Computed values

According to AM05, cesium auride (CsAu) [Pm$\bar{3}$m] has a Voigt–Reuss–Hill shear modulus of 9.19 GPa, a Hill Young's modulus E$_{H}$ of 22.51 GPa, a stiffness matrix element C11 of 20.73 GPa, a stiffness matrix element C12 of 10.02 GPa and a stiffness matrix element C44 of 13.20 GPa.